Compound, Symmetry, Case, measured, Method, Remark, Result
In5CoHf, #123, -, -, HSE06, -, calculated band gap 0.00 eV
Zn2MgO3, #36, -, -, r2SCAN, -, average volume per atom 11.8 Å^3/atom
Zr6CoPd2, P-62m, -, -, r2SCAN, -, NN Zr–Co separation 2.52 angstrom; NN Zr–Pd separation 2.90 angstrom
In2Eu6NH, #225, -, -, r2SCAN+rVV10, -, net magnetic moment μ 0.00 Bohr magnetons per atom
WMo2O6, P42/mnm, at 300 K, -, r2SCAN+U, -, cubic anharmonic force as a percentage of the harmonic force at classical thermal displacements 15; four-phonon scattering as a percentage of all scattering of heat-carrying phonons 3; coherences' conductivity κ_C as a percentage of total lattice thermal conductivity 1
AlCu2F5, #71, -, -, HSE06, -, calculated direct band gap 2.429 eV
Zr3Mg2N5, #139, -, -, r2SCAN+rVV10, -, average volume per atom 11.4 Å^3/atom
HfSnO4, Cmmm, -, -, r2SCAN, -, lattice parameter a 6.779 angstrom; lattice constant b 6.831 angstrom; c lattice constant 3.201 angstrom; mass per unit volume 8.091 g/cm3; average nearest-neighbor distance ⟨d_NN⟩ 2.070 angstrom
K3FeP2O8, #164, -, -, HSE06, -, largest sphere-integrated Fe moment magnitude 4.13 μB
SnY4La4Ge3O2, #38, -, -, r2SCAN, -, average volume per atom 25.1 Å^3/atom
Ca3Ni2V3O12, I-42d, -, -, r2SCAN+U, -, in-plane (ab) electron effective mass 12 m_0; effective electron mass in the c direction 21 m_0
ZnHg2S3, #156, -, -, HSE06 + SOC, -, σ_aa/τ at zero doping and T = 600 K 0.00049 ×10¹⁸ per Ω m s; σ_aa/τ at zero doping and T = 900 K 0.019 ×10¹⁸ per Ω m s; σ_cc/τ at zero doping and T = 600 K 0.00043 ×10¹⁸ per Ω m s; σ_cc/τ at zero doping and T = 900 K 0.017 ×10¹⁸ per Ω m s
Bi2Se3, #159, -, Bi2Se3 (R-3m): hole mass = 0.12 m_e, r2SCAN, doubtful, orientationally averaged effective hole mass (harmonic average) 0.540 m_0
Pt2Sc6O, #14, -, -, r2SCAN, -, V_zz(O) -1.07 ×10²¹ V/m²; asymmetry parameter of the electric field gradient at O 0.23; magnitude of the O quadrupole coupling constant 0.660 MHz; highest pure quadrupole resonance frequency of oxygen 0.196 MHz
Ag4MgY5, #123, -, -, r2SCAN, -, NN Y–Ag separation 3.11 angstrom; NN Y–Mg separation 3.29 angstrom
TiCu2Se3, #11, -, -, r2SCAN+rVV10, -, average Bader volume of Cu 12.9 Å³; average Bader volume of Ti 9.9 Å³; average Bader volume of Se 28.5 Å³
GaNi5Ti6, #2, -, -, r2SCAN, -, logarithmic derivative of the magnetic moment with respect to volume 1.91; B 156 GPa
Ga5Rh9Y4, #166, -, -, r2SCAN, -, DOS at the Fermi level 0.47 per eV per atom
Ca2Ni2Ga, C2/c, -, -, r2SCAN, -, Re ε_r at 633 nm wavelength -6.2; imaginary part of the dielectric constant at a wavelength of 633 nm 17
FePdCu2, P4mm, -1% uniaxial strain along [100], -, EAM (force field), -, elastic strain energy 0.128 meV atom⁻¹; axial stress under uniaxial loading (tensile positive) -0.331 GPa
Pt2PdYGe2, #164, -, -, r2SCAN, -, Y 4d contribution to N(E_F) in states per eV per Y atom 0.36; Pd 4d contribution to N(E_F) in states per eV per Pd atom 0.36; Pt 5d contribution to N(E_F) in states per eV per Pt atom 0.31; Ge 4s contribution to N(E_F) in states per eV per Ge atom 0.056; Ge 4p contribution to N(E_F) in states per eV per Ge atom 0.29
ordered Mg0.5Zn0.5Te, #122, hole-type charge carriers, -, r2SCAN + SOC, -, "S (900 K, doping 1e+18 cm⁻³) 657 μV K⁻¹; S (900 K, doping 1e+19 cm⁻³) 459 μV K⁻¹; S (900 K, doping 1e+20 cm⁻³) 266 μV K⁻¹; S (900 K, doping 1e+21 cm⁻³) 108 μV K⁻¹"
SnHgAg2Te4, #121, -, -, r2SCAN+rVV10, -, interband part of Im ε(ω) at a photon energy of 0.5 eV 4.0; interband part of Im ε(ω) at a photon energy of 0.75 eV 4.7; interband part of Im ε(ω) at a photon energy of 1 eV 6.4; interband part of Im ε(ω) at a photon energy of 1.25 eV 9.2; interband part of Im ε(ω) at a photon energy of 1.5 eV 8.4; interband part of Im ε(ω) at a photon energy of 2 eV 6.2
Si2N2O, #36, aluminum–hydrogen complex (Al_Si–H_i), -, HSE06, -, metastable (0/1-) charge transition level above the VBM 5.63 eV; metastable (0/1-) charge transition level below the CBM 0.98 eV; metastable (1-/2-) charge transition level above the VBM 3.88 eV; metastable (1-/2-) charge transition level below the CBM 2.72 eV